Calculated properties

## ordered Sr₀.₇₅Ca₀.₂₅S (space group P4/mmm), 600 K
r2SCAN+rVV10 results
frequency below which phonons contribute 50% of κL in 100 nm grains: 82 cm⁻¹
frequency below which phonons contribute 90% of κL in 100 nm grains: 138 cm⁻¹

## Ti2V2Co (space group I4/mmm)
r²SCAN results
main component Vzz of the EFG tensor at Ti: -0.58 ×10²¹ V/m²
ηQ(Ti): 0.00
modulus of the titanium nuclear quadrupole coupling e²Qq/h: 3.46 MHz
highest ν_NQR(Ti): 0.741 MHz
main component Vzz of the EFG tensor at V: 3.27 ×10²¹ V/m²
ηQ(V): 0.00

## Al₃In₄Sb₇ (space group R3m), R3m ordered phase, 14% dissimilar pairs
HSE06 results
computed minimum direct band gap: 0.878 eV
energy per atom referenced to the R3m-ordered phase with 29% unlike pairs: 0.586 meV/atom

## AuBaScTe₃ (space group Cmcm), Se_Te (3-fold site), 1 out of 18
HSE06 results
substitution energy E_sub: -0.4 eV

## La6CoRhPt2 (space group R3)
r²SCAN results
reflectance at 450 nm: 47 %
reflectance at 550 nm: 51 %
reflectance at 633 nm: 54 %
reflectance at 650 nm: 55 %

## Al₅Nb₃ (space group Cmmm)
PBEsol results
electronic DOS in a window of about ±0.2 eV centered on the Fermi energy: 0.480 states/eV per atom
shear modulus (VRH average): 76.60 GPa
Hill Young's modulus EH: 194.7 GPa
ν_VRH: 0.271
longitudinal sound velocity vl (polycrystalline): 6.764 km/s
polycrystalline shear wave velocity: 3.790 km/s

## Mo₃N (space group P6₃22)
r²SCAN results
electronic DOS in a window of about ±0.2 eV centered on the Fermi energy: 0.646 states/eV per atom

## L10 NiPt (space group P4/mmm), 600 K
r²SCAN results
cubic anharmonicity of the forces at classical thermal amplitudes as a percentage of the harmonic term: 24
Γ_4ph as a percentage of Γ_total for heat-carrying phonons: 15
coherences' conductivity κC as a percentage of total lattice thermal conductivity: 2